Computed values

monoclinic LaSbO4 (lanthanum orthoantimonate) in P21/c, H interstitial (H_i)
functional: DD-RSH-CAM
(-1/+1) level relative to the valence band maximum: 5.12 eV
(-1/+1) level's depth below the conduction band minimum: 1.44 eV

monoclinic Ba2CuZnCr2F14 in C2/c
functional: hybrid DFT (HSE06)
calculated smallest valence-to-conduction band separation at the same k-point: 4.38 eV